{"compound": "C₆H₆CdN₁₀O₂S", "space_group": "#2", "method": "r²SCAN+rVV10", "bulk modulus [GPa]": 16}
{"compound": "Ag₈ZnGa₂", "space_group": "#12", "method": "r²SCAN", "bulk modulus [GPa]": 100}